Within PBE, niobium phosphide in I4<sub>1</sub>md ((001) plane strained biaxially by -0.8%) is found to have a volume of 16.0 Å3/atom. Within PBEsol, In4P3Bi in P-43m is found to have a theoretical density of 5.605 g cm⁻³, an average nearest-neighbor distance of 2.613 angstrom, a unit cell dimension a of 6.087 angstrom and an avg. NN distance at the Bi site (4 neighbors) of 2.793 angstrom.